Compound & Space group & Method & Energy above hull [meV/atom] & Cohesive energy [eV/atom] & States at Fermi level [per eV per atom] & Unenhanced Sommerfeld coefficient [mJ/(mol K²)] & Density [g/cm³] & Formation energy with spin-orbit coupling [eV/atom] \\
\hline
monoclinic Pd$_{2}$PtAg$_{6}$ & No. 12 & DFT-r2SCAN & 26 & 3.51 & 0.25 & 5.31 & 11.86 & -0.042 \\